We ran r²SCAN on the BePtBr<sub>6</sub> (130) surface [Cm, monoclinic] and found that its surface energy γ is 0.08 J/m^2.
When ZrGeO4 [I41/a] (at 600 K) is calculated with r²SCAN, the κ<sub>ph</sub> is 6.7 W/m-K, the lattice thermal conductivity without isotope scattering is 6.8 W/m-K, the polycrystalline lattice thermal conductivity (100 nm grain size) is 5.3 W/m-K, the thermal diffusivity α (lattice only) is 1.9 mm²/s, the volumetric specific heat at constant volume is 3.58 MJ/(m³ K) and the specific-heat-weighted anharmonic phonon linewidth in percent of frequency is 2.5.
We ran r²SCAN on Ba<sub>2</sub>CuSi<sub>3</sub> [Fddd, orthorhombic] and found that its C44 is 34.7 GPa, its C55 is 36.1 GPa and its C66 is 53.2 GPa.
We ran r²SCAN on ZrRh<sub>4</sub>Zn<sub>2</sub>Ge [P4/mmm, tetragonal] and found that its density of electronic states at ε<sub>F</sub> is 0.20 per eV per atom.
We ran r²SCAN on ScPdAs [P-62m, hexagonal] and found that its real part ε<sub>1</sub> of the complex permittivity for 633 nm light is 11 and its dielectric loss factor ε″ at 633 nm wavelength is 17.
When La<sub>2</sub>YPdPt<sub>2</sub>Sn<sub>3</sub> [Amm2, orthorhombic] is calculated with r²SCAN, the modulus of rigidity is 45.2 GPa, the elastic modulus (E) is 118 GPa, the Poisson ratio (ν) is 0.30, the density is 9.68 g/cc, the B is 99.6 GPa and the universal anisotropy index A^U is 0.15.
We ran r²SCAN on Nd3Cu4Sn4 [Immm] and found that its L* (CIELAB colour) is 75, its a* value is -1, its b* coordinate in CIELAB colour space is -1 and its chroma (C*<sub>ab</sub>) is 1.
We ran HSE on AgVTeO<sub>6</sub> [P-31c, trigonal] and found that its computed energy gap is 1.10 eV.
When La<sub>2</sub>Pt<sub>6</sub>Zn [P-3m1, trigonal] is calculated with r²SCAN, the modulus of rigidity is 40.5 GPa, the elastic modulus (E) is 111 GPa, the Poisson ratio (ν) is 0.38, the density is 14.7 g/cc, the B is 149 GPa and the universal anisotropy index A^U is 1.6.
When U<sub>2</sub>SbTe [R-3m, rhombohedral] is calculated with r²SCAN+rVV10, the modulus of rigidity is 28 GPa and the elastic modulus (E) is 72 GPa.
When ordered Zr<sub>0.5</sub>Ti<sub>0.5</sub>S<sub>3</sub> [Pm, monoclinic] is calculated with r²SCAN+rVV10, the density is 3.48 g/cc, the formation energy ΔE<sub>cp</sub> relative to the most competing phases is 17 meV atom⁻¹ and the atomization energy per atom is 4.95 eV/atom.
When Y<sub>3</sub>Rh<sub>2</sub>Cd<sub>3</sub> [P-62m, hexagonal] is calculated with r²SCAN, the density is 7.49 g/cc, the formation energy ΔE<sub>cp</sub> relative to the most competing phases is 1 meV atom⁻¹, the atomization energy per atom is 3.91 eV/atom and the Fermi-level density of states is 0.82 per eV per atom.
We ran GGA-PBEsol on Ni5Ir [P-62m] and found that its room-temperature resistivity is 18.0 μΩ·cm.
When ScHfAg<sub>6</sub> [Pmm2, orthorhombic] is calculated with r²SCAN, the computed energy gap is 0.00 eV.
We ran r²SCAN on YNiHgGe2 [I-4m2] and found that its minimum optical phonon frequency ω<sub>min</sub> at the Γ point (imaginary modes negative) is 15.98 cm⁻¹.
When TaCo<sub>2</sub>B<sub>2</sub> [P2<sub>1</sub>/m, monoclinic] is calculated with r²SCAN, the tantalum electric field gradient (V<sub>zz</sub>) is 9.72 ×10²¹ V/m², the (V<sub>xx</sub> − V<sub>yy</sub>)/V<sub>zz</sub> at the Ta site is 0.26, the magnitude of C<sub>Q</sub>(Ta) is 745 MHz and the highest pure quadrupole resonance frequency of tantalum is 159 MHz.
We ran r²SCAN+rVV10 on Pnnm CuSe2(010) on P4/mmm MnPt(110) and found that its work per unit area to separate the interface into two free surfaces is 2.02 J/m^2, its shortest film–substrate distance is 2.45 Å and its work function of CuSe<sub>2</sub> minus that of MnPt is 0.58 eV.
We ran r²SCAN on Ir2In2Ga [Ibam] and found that its computed energy gap is 0.00 eV.
When cubic spinel CdIn<sub>2</sub>O<sub>4</sub> is calculated with r²SCAN, the net magnetization is 0.00 Bohr magnetons per atom.
We ran r²SCAN on the (110) surface of Sc2PtAl [P4/mmm] and found that its surface energy γ is 1.39 J/m^2.
When Ba4OBr6 [P63mc] is calculated with r²SCAN and r²SCAN+rVV10, the highest LO frequency of the IR-active modes is 347 cm⁻¹.
When the Y<sub>2</sub>Mg (021) surface [Cmcm, orthorhombic] (top layer Mg, then Y) is calculated with r²SCAN, the shift of the outer Mg atoms toward the vacuum, relative to the slab midplane is -0.02 Å.
We ran r²SCAN+rVV10 on Rb<sub>2</sub>PbUTe<sub>4</sub> [P2/m, monoclinic] and found that its electron effective mass along b is 2.5 m_0 and its [10−1]-direction electron mass is 9.7 m_0.
When a β-Ga0.5Al1.5O3/β-Ga0.75Al1.25O3 heterostructure on β-Ga0.75Al1.25O3(001) is calculated with a dielectric-dependent hybrid+SOC, the CBM of β-Ga0.75Al1.25O3 relative to β-Ga0.5Al1.5O3 is -0.184 eV, the computed bandgap of β-Ga0.5Al1.5O3 is 6.97 eV and the computed bandgap of β-Ga0.75Al1.25O3 is 6.70 eV.